Computed values

| Compound | Symmetry | Method | Remark | Total spin moment [μB/formula unit] |
|---|---|---|---|---|
| Ga2Ti2N | P-3m1, No. 164 | DFT (r2SCAN) | - | 0.00 |
| Ni14Co3FeY6 | R3m, No. 160 | DFT (PBE) | another spin order may be lower | 8.04 |
| B2 MnNi | Pm-3m, No. 221 | DFT (r2SCAN) | - | 4.84 |
| YbPbS2 | R-3m, No. 166 | DFT (r2SCAN) | - | 0.00 |
| RuHfBa2O6 | Fm-3m, No. 225 | hybrid DFT (HSE06) | - | 2.0 |
| GaCoSc2 | Fm-3m, No. 225 | PBEsol+SOC | not the ground state | 0.17 |
| RuMg5 | C2/m, No. 12 | DFT (r2SCAN) | - | 0.00 |
| orthorhombic Sb2Se3 | Pnma | r2SCAN+rVV10 | - | 0.00 |
| sarcopside-type Ni3P2O8 | - | DFT (r2SCAN) | - | 6.00 |
| magnesium orthosilicate (Mg2SiO4) | Fd-3m, No. 227 | DFT (r2SCAN) | - | 0.00 |
| V2OS3 | P-1, No. 2 | r2SCAN+rVV10 | the magnetic order is undecided | 2.00 |
| Zn4CdSe5 | I-4, No. 82 | HSEsol | - | 0.00 |
| Pt7ScCa2As3 | I-4m2, No. 119 | DFT (r2SCAN) | - | 0.00 |
| KRb3I4 | Pm-3m, No. 221 | r2SCAN+rVV10 | - | 0.00 |
| TiS2 | P-3m1 | DFT (r2SCAN) | - | 0.00 |
| VCa2O4 | P2_1/c, No. 14 | r2SCAN+U | the magnetic order is undecided | 1.00 |